First-principles data

Within r²SCAN with the coupling to phonons, ScTc2 (space group P63/mmc) is found to have an electronic specific heat coefficient γ calculated with r2SCAN of 13.33 mJ/(mol K²).
Within r²SCAN with the coupling to phonons, OsPr6Te2 (space group P-62m, #189) is found to have an electronic specific heat coefficient γ calculated with r2SCAN of 25.27 mJ/(mol K²).
Within r²SCAN with the coupling to phonons, Zr2GeAs3 (space group P-4m2) is found to have an electronic specific heat coefficient γ calculated with r2SCAN of 6.58 mJ/(mol K²).
Bi5Pd3Te (space group P3m1, #156) was studied in r²SCAN with the coupling to phonons, where its electronic specific heat coefficient γ calculated with r2SCAN equals 14.03 mJ/(mol K²).
Within r²SCAN with the coupling to phonons, Nb2ZrC3 (space group C2/m, #12) is found to have an electronic specific heat coefficient γ calculated with r2SCAN of 7.39 mJ/(mol K²).
Within r²SCAN with the coupling to phonons, ScTi2N3 (space group P-3m1) is found to have an electronic specific heat coefficient γ calculated with r2SCAN of 6.97 mJ/(mol K²).